TM run on Ag10InSn (C2/m), +3% biaxial strain in the (001) plane finished: electronic DOS in a window of about ±0.4 eV centered on the Fermi energy = 0.271 states/eV per atom
r2SCAN run on Ba6Ag2O (P21/c) finished: cohesive energy per atom = 3.00 eV per atom, ρ_calc = 4.82 g/cc
r2SCAN run on Ni₃IrSi₂ (Pmc2₁) finished: worst-axis ρ0λ = 46.3 ×10⁻¹⁶ Ω m²
r2SCAN run on Nb₆MnGa (Pm-3) finished: G-modulus = 89.8 GPa, elastic modulus = 227 GPa, Poisson's ratio ν = 0.27, ρ_calc = 8.25 g/cc, incompressibility K = 162 GPa, universal anisotropy index A^U = 0.19
r²SCAN+rVV10 run on CsSbSe2 (P21/c) finished: C44 = 12.4 GPa, C55 = 7.9 GPa, C66 = 9.7 GPa, C15 = -5.0 GPa, C25 = -0.7 GPa, C35 = 4.5 GPa
r2SCAN run on CaPtAu₂ (P4/mmm) finished: formation energy per atom = -0.61 eV per atom
r2SCAN run on Zr₂InN (P6₃/mmc) finished: V/N = 17.5 Å3/atom
r²SCAN+U run on LaCrMoO₆ (P-31c) finished: E above hull = 51 meV/atom, ρ_calc = 5.37 g/cc
HSE06 run on Ru₃Ni₃Ge₂Si (P-62m) (remark: doubtful: it includes the strain energy of another functional's geometry) finished: formation energy per atom = -0.39 eV per atom
r²SCAN+rVV10 with HSE06 band edges run on CuSbS₃ (R-3), vacancy on the Sb sublattice (remark: further charges may be stable) finished: (-1/+1) charge transition level above the VBM = 0.73 eV, (-1/+1) charge transition level below the CBM = 0.14 eV
PET-MAD-S 1.6 (machine-learned potential) run on TaNb3Ni2 (Amm2), -0.8% biaxial strain in the (100) plane finished: lowest zone-center optical phonon frequency (negative if imaginary) = 100.2 cm⁻¹
r²SCAN + spin-orbit coupling run on Sb₂Se₃ (P2₁/m), conduction electrons (remark: The undoped crystal's own electrons and holes change the coefficient by 10 μV/K or more up to 10¹⁹ per cm³ at 600 K and up to 10¹⁹ at 900 K, and the second set's often at heavier doping and lower temperature too. Those values, of which some even have their sign reversed, hang on the gap, and on giving electrons and holes the same relaxation time. r2SCAN usually makes a gap too narrow. HSE06 gives these bands a gap of 0.42 eV) finished: S at carrier concentration 1e+19 cm⁻³ and T = 600 K = -230 uV/K, S at carrier concentration 1e+20 cm⁻³ and T = 600 K = -145 uV/K, S at carrier concentration 1e+21 cm⁻³ and T = 600 K = -70 uV/K
rVV10 run on Nb₂W₂S₇Te (P3m1), substitutional Sc impurity at the W site (site 2 of 2), 1 in 6 finished: substitutional energy = -1.27 eV
r2SCAN run on Tb3GaO6 (Cmc21) finished: principal component of the electric field gradient at the gallium site = -4.57 ×10²¹ V/m², Ga-site field-gradient asymmetry parameter = 0.28, magnitude of CQ(Ga) = 18.9 MHz, highest ν_NQR(Ga) = 9.56 MHz
HSE06 run on TiSiO4 (I41/a) finished: computed minimum vertical gap between the valence and conduction bands = 4.22 eV
r²SCAN+U run on NaCrW2O8 (P2/c) finished: average QTAIM charge of Na = 0.90 e, average QTAIM charge of Cr = 1.93 e, average QTAIM charge of W = 3.17 e, average QTAIM charge of O = -1.15 e
r2SCAN run on SrLa2Pd2 (P4/mbm) finished: reflectivity at 450 nm = 45 %, reflectivity at 550 nm = 54 %, reflectivity at 633 nm = 52 %, reflectivity at 650 nm = 52 %
vdW-DF3-opt2 run on NaIrS₂ (P-3m1) finished: compression modulus = 78 GPa
PET-OMat-S (machine-learned potential) run on Sr₄Pd₂Au (R-3m), R-3m order with 50% unlike pairs finished: total energy minus that of the R-3m configuration in which 100% of pairs are unlike = -4.545 meV/atom
r²SCAN + spin-orbit coupling run on HfNI (R-3m) finished: r²SCAN bandgap including SOC = 0.84 eV
r2SCAN run on Zr₃Ir (I-42m) finished: formation energy per atom = -0.57 eV per atom
r2SCAN run on Ca₃YPt₄ (I4/mmm) finished: G-modulus = 35.3 GPa, elastic modulus = 92.9 GPa, Poisson's ratio ν = 0.32, ρ_calc = 9.83 g/cc, incompressibility K = 84.6 GPa, universal anisotropy index A^U = 0.02
r2SCAN run on Sc₂Ir₁₂Si₇ (P-6) finished: average imaginary part of the interband relative permittivity (800–2500 nm) = 32
r²SCAN + spin-orbit coupling run on BaCaMgAsP (Cmc2₁), holes (remark: The undoped crystal's own electrons and holes change the coefficient by 10 μV/K or more up to 10¹⁸ per cm³ at 900 K, and the second set's often at heavier doping and lower temperature too. Those values hang on the gap, and on giving electrons and holes the same relaxation time. r2SCAN usually makes a gap too narrow. HSE06 gives these bands a gap of 1.29 eV) finished: largest ratio of power factor to scattering time at 300 K with a thermopower of at least 100 μV/K in magnitude = 4.8 ×10¹⁰ W/(m K² s)